W$_2$ZrBa$_2$N$_6$ (R$\bar{3}$m, no. 166) / DFT (r2SCAN) / Zr NQCC (absolute value) 16.1 MHz / highest-frequency Zr NQR line 4.84 MHz / electric field gradient V$_{zz}$ at W 51.1 ×10²¹ V/m² / quadrupole asymmetry parameter for tungsten 0.00 / electric field gradient V$_{zz}$ at N 5.18 ×10²¹ V/m² / quadrupole asymmetry parameter for nitrogen 0.71
PdCoTe$_4$ (C2/m, no. 12) / r2SCAN+rVV10 / Pd NQCC (absolute value) 35.8 MHz / highest-frequency Pd NQR line 10.3 MHz
Pd$_2$LaSi (Cmcm, no. 63) / DFT (r2SCAN) / Pd NQCC (absolute value) 77.4 MHz / highest-frequency Pd NQR line 21.7 MHz / electric field gradient V$_{zz}$ at Si -0.81 ×10²¹ V/m² / quadrupole asymmetry parameter for silicon 0.69
Co$_8$TaZrHf$_2$ (R3m, no. 160) / DFT (r2SCAN) / Ta NQCC (absolute value) 59.7 MHz / highest-frequency Ta NQR line 12.8 MHz
MnTiSi (Pnma, no. 62) / DFT (r2SCAN) / Mn NQCC (absolute value) 14.2 MHz / highest-frequency Mn NQR line 3.93 MHz / electric field gradient V$_{zz}$ at Si -0.89 ×10²¹ V/m² / quadrupole asymmetry parameter for silicon 0.78
BaCa2Mg2 (P4/mbm) / DFT (r2SCAN) / Ca NQCC (absolute value) 1.37 MHz / highest-frequency Ca NQR line 0.269 MHz / electric field gradient V$_{zz}$ at Mg -0.11 ×10²¹ V/m² / quadrupole asymmetry parameter for magnesium 0.01 / Mg NQCC (absolute value) 0.538 MHz / highest-frequency Mg NQR line 0.161 MHz
LaNiRhGaP (P4/nmm) / DFT (r2SCAN) / Ni NQCC (absolute value) 6.29 MHz / highest-frequency Ni NQR line 3.14 MHz / electric field gradient V$_{zz}$ at Rh -4.90 ×10²¹ V/m² / quadrupole asymmetry parameter for rhodium 0.00 / electric field gradient V$_{zz}$ at Ga -2.12 ×10²¹ V/m² / quadrupole asymmetry parameter for gallium 0.00
Li$_{10}$N$_3$I (P$\bar{6}$m2, no. 187) / DFT (r2SCAN) / I NQCC (absolute value) 29.1 MHz / highest-frequency I NQR line 8.72 MHz
Ti$_3$GeN (Cmcm, no. 63) / DFT (r2SCAN) / N NQCC (absolute value) 0.406 MHz / highest-frequency N NQR line 0.384 MHz
K$_2$CoN$_2$O$_4$Cl$_2$ (P$\bar{1}$, no. 2) / r2SCAN+U / Co NQCC (absolute value) 103 MHz / highest-frequency Co NQR line 19.9 MHz / electric field gradient V$_{zz}$ at N -10.3 ×10²¹ V/m² / quadrupole asymmetry parameter for nitrogen 0.29 / N NQCC (absolute value) 5.09 MHz / highest-frequency N NQR line 4.19 MHz
Ba4Zn3In (I4/mmm) / DFT (r2SCAN) / In NQCC (absolute value) 13.5 MHz / highest-frequency In NQR line 2.26 MHz
Zr$_2$HfCaN$_4$ (Imma, no. 74) / DFT (r2SCAN) / Hf NQCC (absolute value) 267 MHz / highest-frequency Hf NQR line 57.2 MHz